Computed values

Formula, Symmetry, Case, Method, Remark, Result
SrCoRuO₅, "C2/c, no. 15", -, r²SCAN+U, -, number of electrons in occupied 3d states per Co atom 6.9; VBM-referenced center of mass of the occupied Co 3d partial DOS -4.89 eV; number of electrons in occupied 4d states per Ru atom 5.5; VBM-referenced center of mass of the occupied Ru 4d partial DOS -4.59 eV; number of electrons in occupied 2p states per O atom 5.0; VBM-referenced center of mass of the occupied O 2p partial DOS -3.44 eV
LaRu, "Pnma, no. 62", -, DFT (r2SCAN), -, atomic volume 25.6 Å³/atom
CoSnSi, "F4̄3m, no. 216", -, DFT (r2SCAN), -, shear modulus of elasticity 48 GPa; E 129 GPa
VMoF₈, "P1̄, no. 2", -, r²SCAN+U+rVV10, -, ΔE_f -2.84 eV/atom
MgYSiGe₂, "P3m1, no. 156", -, DFT (r2SCAN), -, volumetric mass density 4.438 g/cm3; mean NN distance 2.658 Å; length of lattice vector a 4.336 Å; c 6.585 Å; mean bond length between the Si site and its 4 nearest neighbours 2.591 Å
BaRuZn2Ga, P4/mmm, -, DFT (r2SCAN), -, number of electrons in occupied 4s states per Ga atom 1.5; E_F-referenced center of mass of the occupied Ga 4s partial DOS -5.87 eV; number of electrons in occupied 4p states per Ga atom 2.6; E_F-referenced center of mass of the occupied Ga 4p partial DOS -2.06 eV
AgAuZn₆, "P6̄m2, no. 187", -, DFT (r2SCAN), -, CIELAB lightness L* 86; CIELAB a* -3; CIELAB b* -5; chroma C* 6
Na₄CuTeO₆, "C2/c, no. 15", -, DFT (r2SCAN), -, d_NN(Te–O) 1.89 Å; d_NN(Cu–O) 1.97 Å; d_NN(Na–O) 2.22 Å
YTe2, P4/nmm, "neutral Te-on-Y antisite, 24-atom cell, Y-rich", hybrid DFT (HSE06), doubtful: it includes the strain energy of another functional's geometry, formation enthalpy 7.57 eV
La2NiIr4Ga3, P-4m2, -, DFT (r2SCAN), -, Fermi-level DOS projected onto La 5d orbitals (per eV per La atom) 0.47; Fermi-level DOS projected onto La 4f orbitals (per eV per La atom) 0.059; Fermi-level DOS projected onto Ni 3d orbitals (per eV per Ni atom) 0.99; Fermi-level DOS projected onto Ir 5d orbitals (per eV per Ir atom) 0.44; Fermi-level DOS projected onto Ga 4s orbitals (per eV per Ga atom) 0.065; Fermi-level DOS projected onto Ga 4p orbitals (per eV per Ga atom) 0.37
RbAuI2Br2, P21/c, -, r²SCAN+rVV10, -, I quadrupolar coupling magnitude 1380 MHz; maximum iodine nuclear quadrupole resonance (NQR) frequency 413 MHz; EFG V_zz (Br) 57.0 ×10²¹ V/m²; η of the EFG at Br 0.11; Br quadrupolar coupling magnitude 426 MHz; maximum bromine nuclear quadrupole resonance (NQR) frequency 213 MHz
orthorhombic Sb₂Se₃, "Pnma, no. 62", -, HSE06 + spin-orbit coupling, -, carrier concentration n = p in the undoped material at 900 K 6e+16 cm^-3